Simulation summary

With r2SCAN meta-GGA, we obtain for 2H delafossite CuYO₂ an elastic compliance sum S11 + S12 at 0 K of 5.07 1/TPa, an elastic compliance S13 at 0 K of -1.63 1/TPa and an elastic compliance S33 at 0 K of 4.57 1/TPa.
Calculations on hexagonal zirconium molybdenum phosphide ZrMoP (P6̄2m) with r2SCAN meta-GGA yield an elastic compliance sum S11 + S12 at 0 K of 2.49 1/TPa, an elastic compliance S13 at 0 K of -0.91 1/TPa and an elastic compliance S33 at 0 K of 3.59 1/TPa.